Calculated properties

| Crystal | Symmetry | Functional | ε1 at 633 nm | Imaginary dielectric function ε2(633 nm) |
|---|---|---|---|---|
| Co2PdTe4 | Fd-3m, No. 227 | r2SCAN meta-GGA | 5.0 | 18 |
| YMg3Cu8 | R3m, No. 160 | r2SCAN meta-GGA | -13 | 12 |
| YSc3As4 | Cmmm, No. 65 | r2SCAN meta-GGA | 8.6 | 14 |
| Mg3Cu8Zn | R3m, No. 160 | r2SCAN meta-GGA | -14 | 10 |
| Mg2In6Ga | C2/m, No. 12 | r2SCAN meta-GGA | -36 | 20 |
| Pt2NbAl | P4/mmm | r2SCAN meta-GGA | -2.0 | 16 |
| YbPdZn | Pnma | r2SCAN meta-GGA | -7.0 | 17 |
| Nb4CoGe | P4/mcc, No. 124 | r2SCAN meta-GGA | 4.9 | 31 |
| MoHS | P21/m, No. 11 | r²SCAN+rVV10 | 6.6 | 6.6 |
| NaHgSb | P63mc, No. 186 | r²SCAN+rVV10 | 17 | 19 |
| Mo5NiRh6 | Immm, No. 71 | r2SCAN meta-GGA | -10 | 45 |
| Y3Ir2PdIn2Sn | Amm2, No. 38 | r2SCAN meta-GGA | 0.66 | 16 |